First-principles data

Na2TaN2 in R-3m
functional: r²SCAN+rVV10
absolute reflectance anisotropy between polarizations at 1064 nm: 50 points